Simulation summary

## V5C2 [C2/c]
r²SCAN results
r2SCAN-calculated λ × mean-squared phonon energy: 339 meV²
logarithmic average phonon frequency ω_log in r2SCAN: 27.0 meV
clean-limit depairing current density: 0.00 MA/cm²